HSE06 run on K2AgRhH6 in P-3m1, using the Rb2AgRhH6 cell parameters finished: wavenumber of the lowest-lying optical phonon at the Brillouin zone centre (negative if imaginary) = -28.97 cm-1
r2SCAN run on Ba5In3Ga2Sn in P-6m2 finished: Im ε_inter at ħω = 0.5 eV = 22, Im ε_inter at ħω = 0.75 eV = 16, Im ε_inter at ħω = 1 eV = 27, Im ε_inter at ħω = 1.25 eV = 30, Im ε_inter at ħω = 1.5 eV = 21, Im ε_inter at ħω = 2 eV = 20
r2SCAN run on Rb3Y3PtO8 in R-3m finished: formation energy from the elements = -2.50 eV/atom
r²SCAN with spin–orbit coupling run on Na3Co(NO2)6 in R-3 finished: magnitude of the valence-band spin splitting = 0.00 meV, spin-splitting parameter α of the valence band = 0.00 eV Å, spin-splitting energy ΔE (CB) = 0.00 meV, conduction-band spin-splitting coefficient α = 0.00 eV Å
r2SCAN run on La3Ir2Pt2Ge4 in Immm finished: plasma energy ħω_p = 2.72 eV, root mean square (RMS) electron velocity on the Fermi surface = 3.23 ×10⁵ m/s, resistivity–mean free path product (ρλ) = 24.6 ×10⁻¹⁶ Ω m², smallest intraband plasma frequency = 2.21 eV, highest plasma frequency ωp in any direction = 3.48 eV, resistivity × MFP along the best axis = 15.2 ×10⁻¹⁶ Ω m²
r²SCAN+rVV10 run on CsKS in Pnma finished: mean atomic volume = 34.0 Å^3/atom
LDA run on WAs in P63/mmc finished: near-Fermi-level density of states (DOS, window half-width ≈ 0.2 eV) = 0.770 states/eV per atom
r²SCAN+rVV10 run on amorphous aluminum silicon oxide (Si/(Al+Si) = 0.39) (remark: a learned potential made the glass) finished: 300 K min. thermal conductivity (Cahill-Pohl) = 1.3 W m⁻¹ K⁻¹, κ_min (Cahill-Pohl, high-T limit) = 1.6 W m⁻¹ K⁻¹, longitudinal sound velocity = 6.96 km s⁻¹, transverse sound velocity vt = 3.98 km s⁻¹
PBEsol run on Ba2IrCu in R3m, at 0.5 GPa finished: mean atomic volume = 32.6 Å^3/atom
LDA run on CH7F5N6O2S in P-1, at 3 GPa (remark: doubtful) finished: mh* (harmonic average over directions) = 9.325 mₑ
r²SCAN+rVV10 run on Cs4BaSn3Se9 in R3 finished: energy above hull (E_hull) = 0.0 meV atom⁻¹, cohesive energy per atom = 3.52 eV/atom, density ρ = 4.69 g/cc, energy of formation including the spin-orbit interaction = -1.160 eV/atom
r²SCAN+rVV10 run on GeSeS in Pmm2, at a temperature of 600 K finished: 50% quantile of the κL-weighted phonon frequency distribution for a 100 nm grain size = 71 cm-1, 90% quantile of the κL-weighted phonon frequency distribution for a 100 nm grain size = 140 cm-1
r2SCAN run on Ca2PtAu in P4/mmm, (110) surface, 12.4 Å film finished: surface energy = 0.78 J/m2
r2SCAN run on HfAuAl in P-62m finished: plasma energy ħω_p = 1.26 eV, root mean square (RMS) electron velocity on the Fermi surface = 2.04 ×10⁵ m/s, resistivity–mean free path product (ρλ) = 72.4 ×10⁻¹⁶ Ω m², smallest intraband plasma frequency = 1.14 eV, highest plasma frequency ωp in any direction = 1.47 eV, resistivity × MFP along the best axis = 60.5 ×10⁻¹⁶ Ω m²
r²SCAN+U+rVV10 run on MoO(AsO4) in P4/n finished: number of 4d electrons per molybdenum atom in filled states = 3.5, centre of gravity of the occupied Mo 4d states with respect to the top of the valence band = -4.64 eV, number of 4s electrons per arsenic atom in filled states = 0.5, centre of gravity of the occupied As 4s states with respect to the top of the valence band = -9.99 eV, number of 4p electrons per arsenic atom in filled states = 1.1, centre of gravity of the occupied As 4p states with respect to the top of the valence band = -6.17 eV
HSE06 run on VBr2 in R-3m finished: calculated smallest direct gap = 4.01 eV